Computed values

At the r²SCAN level, alpha-Zn3P2 (P4_2/nmc) shows a K0 of 74 GPa.